Task: estimate the r²SCAN+rVV10 result for a film of Imm2 Cu2GeTe3 (101) on R-3m Bi2Te2S (0001) (remark: this method failed a lab check: work of separation).
Answer: work of interfacial separation 0.31 J/m²

Task: estimate the r²SCAN+rVV10 result for a film of R-3m Bi (01-12) on Fm-3m RbI (100) (remark: this method failed a lab check: work of separation).
Answer: work of interfacial separation 0.248 J/m²

Task: estimate the r²SCAN+rVV10 result for I4/mmm In(101) on P4/mmm FeNi(101), fit 2.
Answer: work of interfacial separation 2.49 J/m², shortest film–substrate distance 2.54 angstrom and contact potential across the interface -1.02 eV

Q: What does r²SCAN+rVV10 give for R-3m Bi(0001) on P63/mmc Ru(0001)?
A: The work of interfacial separation is 1.70 J/m², the shortest film–substrate distance is 2.82 angstrom and the contact potential across the interface is -0.807 eV.

Task: estimate the r²SCAN+rVV10 result for a film of Fm-3m KBr (100) on I4/mmm Ba2SnO4 (001).
Answer: work of interfacial separation 0.269 J/m², shortest film–substrate distance 2.82 angstrom and dipole potential step across the interface 0.109 eV

Task: estimate the r²SCAN+rVV10 result for a film of Fm-3m Na2S (111) on F-43m AlAs (110).
Answer: work of interfacial separation 0.38 J/m², shortest film–substrate distance 2.30 angstrom and dipole potential step across the interface -2.08 eV

Task: estimate the r²SCAN+rVV10 result for a film of C2/c K2PaF7 (001) on P2/c YTaO4 (11-1).
Answer: work of interfacial separation 1.05 J/m², shortest film–substrate distance 2.00 angstrom and dipole potential step across the interface -0.14 eV

Task: estimate the r²SCAN+rVV10 result for F-43m InSb(110) on Pnma LaRhO3(001).
Answer: work of interfacial separation 1.20 J/m², shortest film–substrate distance 2.03 angstrom and dipole potential step across the interface -0.27 eV

Q: What does r²SCAN+rVV10 give for P-3m1 CaZn2P2(0001) on P63/mmc MoTe2(0001)?
A: The work of interfacial separation is 0.37 J/m², the shortest film–substrate distance is 3.25 angstrom and the dipole potential step across the interface is 0.36 eV.

Q: What does r²SCAN+rVV10 give for a film of Pm-3m Ti3AlC (100) on Pmmn Cu3Al (021)?
A: The work of interfacial separation is 3.05 J/m², the shortest film–substrate distance is 2.35 angstrom and the contact potential across the interface is -0.943 eV.

Task: estimate the r²SCAN+rVV10 result for P63/mmc SrAgP(10-10) on Pnma MoO3(100).
Answer: work of interfacial separation 0.557 J/m², shortest film–substrate distance 2.22 angstrom and dipole potential step across the interface -2.90 eV

Task: estimate the r²SCAN+rVV10 result for Pnma Sr2Sn(001) on P42/mnm MnO2(101).
Answer: work of interfacial separation 3.16 J/m², shortest film–substrate distance 2.13 angstrom and dipole potential step across the interface -3.48 eV

Q: What does r²SCAN+rVV10 give for a film of Pm-3m NbRh3 (100) on I4/mmm NbGa3 (001)?
A: The work of interfacial separation is 5.08 J/m², the shortest film–substrate distance is 2.56 angstrom and the contact potential across the interface is -0.01 eV.

Q: What does r²SCAN+rVV10 give for a film of I-42d MgSiAs2 (001) on R-3m CuInO2 (11-20)?
A: The work of interfacial separation is 1.64 J/m², the shortest film–substrate distance is 1.68 angstrom and the dipole potential step across the interface is 1.01 eV.

Task: estimate the r²SCAN+rVV10 result for a film of P4/mmm TiAlN2 (001) [rock salt (100)] on Pnnm InS (100) (remark: this method failed a lab check: work of separation).
Answer: work of interfacial separation 1.28 J/m²

Task: estimate the r²SCAN+rVV10 result for Al(001) on LiCl(001) (rock salt structure) (remark: this method failed a lab check: a work of adhesion's change between two substrates).
Answer: work of separation (WoS) 0.23 J/m², W_adh (upper limit 2 × metal surface energy) 0.23 J/m² and Young's contact angle 144 °

Q: What does r²SCAN+rVV10 give for a film of Fm-3m NaCl (100) on R-3m NaErS2 (10-14)?
A: The work of interfacial separation is 0.776 J/m², the shortest film–substrate distance is 2.75 angstrom and the dipole potential step across the interface is -0.789 eV.

Q: What does r²SCAN+rVV10 give for a film of I4/mcm Ir3Si (001) on Pnma NiGe (001)?
A: The work of interfacial separation is 3.99 J/m², the shortest film–substrate distance is 2.34 angstrom and the contact potential across the interface is 0.741 eV.

Task: estimate the r²SCAN+rVV10 result for Fm-3m Al(111) on R-3m LiPb(01-12).
Answer: work of interfacial separation 1.26 J/m², shortest film–substrate distance 2.94 angstrom and contact potential across the interface 0.292 eV

Q: What does r²SCAN+rVV10 give for a film of Fm-3m KF (100) on P63/mmc MoTe2 (0001)?
A: The work of interfacial separation is 0.224 J/m², the shortest film–substrate distance is 3.53 angstrom and the dipole potential step across the interface is -0.417 eV.

Task: estimate the r²SCAN+rVV10 result for a film of Fm-3m K2PtCl6 (100) on I-42d CuInSe2 (110), coincidence cell 2.
Answer: work of interfacial separation 0.217 J/m², shortest film–substrate distance 2.59 angstrom and dipole potential step across the interface -1.32 eV

Q: What does r²SCAN+rVV10 give for a film of I4/mmm Mn2Au (110) on R-3c Al2O3 (0001) (remark: this method failed a lab check: work of separation)?
A: The work of interfacial separation is 1.50 J/m².

Q: What does r²SCAN+rVV10 give for Fd-3m TiW(111) [bcc (111)] on Fm-3m Pd(110), fit 4?
A: The work of interfacial separation is 6.16 J/m², the shortest film–substrate distance is 2.45 angstrom and the contact potential across the interface is -1.51 eV.

Task: estimate the r²SCAN+rVV10 result for a film of F-43m ScPtSb (110) on F-43m CdTe (110).
Answer: work of interfacial separation 1.37 J/m², shortest film–substrate distance 2.77 angstrom and dipole potential step across the interface 0.0904 eV